DFT results

- TiOS [I4/m], temperature: 300: Boltzmann equation in the hybrid HSE06 direction-averaged lattice thermal conductivity κ_lat at room temperature from the HSE06 phonon BTE 3.27 W/(m·K), lattice contribution to the thermal conductivity at room temperature, minimized over direction (Boltzmann equation, HSE06 hybrid functional) 2.43 W/(m·K), HSE06 Boltzmann-transport lattice thermal conductivity anisotropy (highest/lowest direction) at room temperature 2.04, mean frequency-normalised phonon linewidth at room temperature from HSE06 Boltzmann transport 5.70 %, relative coherence contribution to the lattice thermal conductivity at room temperature (BTE, HSE06) 17.00 %
- RbLaO2(0001) (R-3m) grown on AlGaN2(110) (Pmc2_1) [wurtzite (10-10)]: r2SCAN+rVV10 with HSE06 band edges valence band offset of RbLaO2 with respect to AlGaN2 2.88 eV, conduction band offset of RbLaO2 with respect to AlGaN2 3.24 eV
- Rb2TlSb [P2_1/m]: r2SCAN+rVV10 occupied Sb 5s band center relative to the valence band maximum -8.03 eV, n(Sb 5p) per atom summed over filled states 4.1, occupied Sb 5p band center relative to the valence band maximum -1.00 eV
- DyCoIn5 [P4/mmm]: DFT-r2SCAN reflectance at 450 nm 62 %, reflectance at 550 nm 65 %, reflectance at 633 nm 59 %, reflectance at 650 nm 58 %
- Ga2TiF8 [C2/m]: r2SCAN+U E_hull 91 meV/atom, theoretical density 3.86 g/cm³
- Ga2TiF6 [C2/m]: r2SCAN + SOC VB spin splitting 0.00 meV, valence-band linear Rashba/Dresselhaus spin-splitting coefficient 0.00 eV Å, SOC-induced conduction-band spin splitting 0.00 meV, CB spin-splitting coefficient α 0.00 eV Å
- K2BaPbF6 [P21/c]: DFT-r2SCAN E_f -3.13 eV/atom
- MnCo5Al4 [P4/mmm], (001) face, top layer Co, then Mn and, on the other side, top layer Al, then Co: DFT-r2SCAN surface energy γ̄ (mean of top and bottom surfaces) 2.65 J/m^2, isotropic part of the mean tensile surface stress 3.2 N/m